[DFT (r2SCAN)] K3CeF7 (Cm): Ce–F nearest-neighbor distance = 2.21 angstrom, K–F nearest-neighbor distance = 2.60 angstrom
[DFT (r2SCAN)] CrCo2 (Cmcm): first-neighbor distance r(Co–Co) = 2.48 angstrom, Cr–Co nearest-neighbor distance = 2.51 angstrom